TASK run on Zn2NBr (I-42d) finished: calculated E_g,dir^TASK − E_g,fund^TASK = 0.00 eV
TASK run on tetragonal SrAl₂ThO₆ (No. 123) finished: calculated E_g,dir^TASK − E_g,fund^TASK = 0.00 eV
TASK run on hexagonal Li₂CN₂ (lithium cyanamide) (No. 194) finished: calculated E_g,dir^TASK − E_g,fund^TASK = 0.37 eV
TASK run on LiCdVO4 (I-4) finished: calculated E_g,dir^TASK − E_g,fund^TASK = 0.46 eV
TASK run on tetragonal Ca₃BN₃ (No. 123) finished: calculated E_g,dir^TASK − E_g,fund^TASK = 0.04 eV